{"compound": "intermetallic Ti2MoPd", "space_group": "No. 123", "method": "r2SCAN meta-GGA", "volume of the unit cell [Å³]": 62.52, "number of atoms in the cell": 4}
{"compound": "CsCa8Ga8GeTa3Si6O42", "space_group": "P1", "method": "r2SCANh", "volume of the unit cell (Z = 1) [Å³]": 870.1}
{"compound": "Pt8GeSi7", "space_group": "No. 6", "method": "r2SCAN meta-GGA", "cell volume V [Å³]": 244.4, "number of formula units Z": 1}
{"compound": "intermetallic ZrAu2", "space_group": "No. 139", "method": "DFT (PBEsol)", "unit cell volume [Å³]": 109.5, "number of formula units Z": 2}
{"compound": "intermetallic HfIrAuIn", "space_group": "No. 216", "method": "r2SCAN meta-GGA", "volume of the conventional unit cell [Å³]": 289.1, "number of formula units Z": 4}
{"compound": "Li2PdSb", "space_group": "F-43m", "method": "DFT-LDA", "unit cell volume (Z = 4) [Å³]": 242.7, "volume per atom [Å³]": 15.17}
{"compound": "rhombohedral KNbO3", "space_group": "R3m", "method": "r2SCAN+rVV10", "conventional cell volume (hexagonal axes) [Å³]": 193.0, "number of atoms in the cell": 15}
{"compound": "intermetallic MoCu", "space_group": "No. 62", "method": "PET-OMAD-S (machine-learned potential)", "conventional cell volume [Å³]": 214.7, "number of formula units Z": 8}